At the r²SCAN+U+rVV10 level, MgMn5Br12 (C2/m, #12) shows a total magnetic moment of 5.00 μB/formula unit.

According to PBE, NbV2 (Fd-3m, #227) has a total magnetic moment of 0.00 μB/formula unit.

At the MS1 level, ScMnPt2 (P4/mmm) (remark: other calculations of this phase find no net moment) shows a total magnetic moment of 3.91 μB/formula unit.

According to r²SCAN+rVV10, ZnWB4C16N16 (P-3m1, #164) (remark: the magnetic order is undecided) has a total magnetic moment of 2.00 μB/formula unit.

At the r2SCAN level, Ba3Y2O6 (Cmce, #64) shows a total magnetic moment of 0.00 μB/formula unit.

At the r2SCAN level, Cs5CuGe2S8 (Immm) shows a total magnetic moment of 0.00 μB/formula unit.

At the r²SCAN+U level, CrTiNbO6 (P4_2nm, #102) shows a total magnetic moment of 0.00 μB/formula unit.

According to r2SCAN, ScH2Br (P2_1/c, #14) has a total magnetic moment of 0.00 μB/formula unit.

According to r2SCAN, BaMn2SbP (I4mm) has a total magnetic moment of 0.00 μB/formula unit.

At the r2SCAN level, LiIn4F5 (I4/m, #87) shows a total magnetic moment of 0.00 μB/formula unit.

According to r²SCAN+U, Sm2VO5 (Pnma) (remark: 4f moments left out) has a total magnetic moment of 0.00 μB/formula unit.

At the r2SCAN level, InAl3S6 (P3_1, #144) shows a total magnetic moment of 0.00 μB/formula unit.